Computed values

Task: estimate the PBEsol result for Y₂ZnGe₂ in P4/mbm, #127.
Answer: total spin moment per formula unit 0.00 μB

Task: estimate the r2SCAN+rVV10 result for Ga2Te3 in Imm2.
Answer: total spin moment per formula unit 0.00 μB

Q: What does r2SCAN give for Mn₂NiPt in Pmmm, #47?
A: The total spin moment per formula unit is 0.00 μB.

Task: estimate the r2SCAN result for Y₂RhPt in Fm3̄m, #225.
Answer: total spin moment per formula unit 0.00 μB